Simulation summary

Calculations on Au2Se3 (Fdd2) with at 0 K, r²SCAN+rVV10 yield a largest clamped electro-optic coefficient of 7.02 pm/V, a largest product of refractive index cubed and clamped Pockels coefficient of 190.0 pm/V and a clamped (n³r/ε)_max with ε along the field of 20.22 pm/V.